Within r²SCAN+U+rVV10, (VO)2(SeO3)2·5H2O in C2/c is found to have a bulk-to-shear modulus ratio of 2.24, a longitudinal sound velocity of 4.54 km s⁻¹, a v_t of 2.41 km s⁻¹, a Debye velocity of 2.69 km s⁻¹, a Debye temperature (Θ_D) of 372 K and a minimum lattice thermal conductivity of 1.1 W/m·K.
Ba2GdInS5 in Cmc21 was studied in r²SCAN+rVV10, where its mean Ba Bader volume equals 26.0 Å³, its mean Gd Bader volume equals 16.9 Å³, its mean In Bader volume equals 18.0 Å³ and its mean S Bader volume equals 30.7 Å³.
Within r²SCAN with HSE06 band edges, the oxygen self-interstitial in α-AlLi5O4 is found to have a no-phonon line energy for hole trapping by the defect in charge state -1 of 3.75 eV, a structural relaxation energy after a defect of charge -1 captures a hole of 2.48 eV, an avg. phonon energy (h⁺ capture at q = -1) of 37 meV, a lower limit of the Huang-Rhys parameter for hole capture at q = -1 of 67.8, a crossing-point barrier for nonradiative multiphonon hole capture by the center in charge state -1 of 0.16 eV and a luminescence peak if a centre of charge -1 captures a hole radiatively of 1.28 eV.
MgSi in P-1 was studied in HSE06, where its computed energy gap equals 0.00 eV.